Simulation summary

crystal; space group; case; theory; remark; result
AlB2-type niobium diboride; -; point defect Br_B, Br doping level: 6.25%; SCAN+rVV10; -; density of states within about 0.4 eV of the Fermi level 0.333 states/eV per atom
β1-Cu3Al; Fm-3m; Ga substituting for Al, 1 in 8; HSE06 hybrid DFT; -; density of states within about 0.4 eV of the Fermi level 0.226 states/eV per atom
Ir3Rh3TiAl; Fmmm; -; vdW-DF3-opt1; -; density of states within about 0.4 eV of the Fermi level 0.822 states/eV per atom
Rh3S8; #148; -; r2SCAN meta-GGA; -; density of states within about 0.4 eV of the Fermi level 0.337 states/eV per atom
TaCoP; Pnma; -; r2SCAN meta-GGA; -; density of states within about 0.4 eV of the Fermi level 0.646 states/eV per atom
D022 tantalum trialuminide; -; -; OFR2; -; density of states within about 0.4 eV of the Fermi level 0.175 states/eV per atom
TaW3Mo2N6; #156; point defect Cr_Mo (site 1 of 2), Cr doping level: 25%; r2SCAN meta-GGA; -; "density of states within about 0.4 eV of the Fermi level 0.585 states/eV per atom; spin polarisation near the Fermi level 2.72 %; net spin moment of the cell 2.333 μB; largest spin moment on one atom 2.222 μB"
Mn5Co6Ga; #65; -; r2SCAN meta-GGA; -; "density of states within about 0.4 eV of the Fermi level 0.759 states/eV per atom; spin polarisation near the Fermi level 46.79 %; shear modulus (Hill average) 120.3 GPa; Young's modulus (Hill average) 300.7 GPa; largest spin moment on one atom 3.065 μB; Poisson's ratio (Hill average) 0.250"
Ru2CoPtAl4; #65; -; DFT-LDA; -; "density of states within about 0.4 eV of the Fermi level 0.463 states/eV per atom; largest spin moment on one atom 0.001 μB"
Mo5Ir4Rh; #123; point defect W_Mo (site 2 of 3), W doping level: 4%; r2SCAN+SOC; -; density of states within about 0.4 eV of the Fermi level 0.560 states/eV per atom
K2TaSnO6; Fm-3m; neutral K vacancy, 30-atom cell; r2SCAN meta-GGA; -; density of states within about 0.4 eV of the Fermi level 0.584 states/eV per atom
Hf4TiNbN6; #156; strained +1.8% in shear between [0001] and [1-100]; GGA-PBEsol; -; "density of states within about 0.4 eV of the Fermi level 0.332 states/eV per atom; energy relative to the unstrained cell 2.500 meV/atom; shear stress 4.099 GPa"
Ta6Zn2AlIn3; #107; -; optB88-vdW; -; density of states within about 0.4 eV of the Fermi level 0.446 states/eV per atom
La2VPt3Si4; P-4m2; Al substituting for Si (site 2 of 3), 1 in 16; r2SCAN meta-GGA; -; "density of states within about 0.4 eV of the Fermi level 0.467 states/eV per atom; spin polarisation near the Fermi level 7.09 %; net spin moment of the cell 8.778 μB; largest spin moment on one atom 2.077 μB"
HfIrAl5; P4/mmm; Ta substituting for Hf, 1 in 4; r2SCAN+SOC; -; density of states within about 0.4 eV of the Fermi level 0.340 states/eV per atom
W5Mo7; #10; -; r2SCAN meta-GGA; doubtful; density of states within about 0.4 eV of the Fermi level 0.499 states/eV per atom
V2Pt2S6TeSe; #8; -; r2SCAN meta-GGA; -; "density of states within about 0.4 eV of the Fermi level 0.212 states/eV per atom; spin polarisation near the Fermi level 54.03 %; largest spin moment on one atom 1.218 μB"
PdNiGe; #129; -; GGA-PBEsol; -; density of states within about 0.4 eV of the Fermi level 0.225 states/eV per atom
Ir4Cu; I4/m; -; GGA-PBEsol; -; "density of states within about 0.4 eV of the Fermi level 0.920 states/eV per atom; shear modulus (Hill average) 176.3 GPa; Young's modulus (Hill average) 450.6 GPa; elastic constant C11 528.7 GPa; elastic constant C12 240.7 GPa; elastic constant C13 245.5 GPa"
PtTeS; #156; -; r2SCAN meta-GGA; -; density of states within about 0.4 eV of the Fermi level 0.266 states/eV per atom
La4Rh3; #220; point defect Rh_La^×, supercell of 28 atoms; GGA-PBEsol; -; density of states within about 0.4 eV of the Fermi level 0.631 states/eV per atom
MgPt5P; P4/mmm; As substituting for P, 1 in 4; DFT-LDA; -; density of states within about 0.4 eV of the Fermi level 0.428 states/eV per atom
Ba3Fe2PbO9; P-3m1; -; PBEsol+SOC; not the ground state; "density of states within about 0.4 eV of the Fermi level 0.264 states/eV per atom; largest spin moment on one atom 3.082 μB; largest orbital moment on one atom, in size 0.017 μB"
Mg5GaSn; #123; point defect Zn_Ga, substituted fraction x = 1/8; r2SCAN+SOC; doubtful; density of states within about 0.4 eV of the Fermi level 0.250 states/eV per atom